DFT results

Calculations on Y5InN6 (space group No. 10) ((010) plane strained biaxially by +2.4%, remaining dimensions unchanged) with PET-OMat-S (machine-learned potential) yield a strain energy of 17.85 meV/atom and a mean in-plane stress (negative in compression) of 7.935 GPa.